Computed values

Within DFT-r2SCAN, Cu4YP3 (space group P4/mmm) is found to have a cell volume V (Z = 1) of 116.3 Å³ and a volume per atom of 14.54 Å³.
Within DFT-r2SCAN, GaTi2C MAX phase is found to have a cell volume V of 108.9 Å³ and a number of atoms in the cell of 8.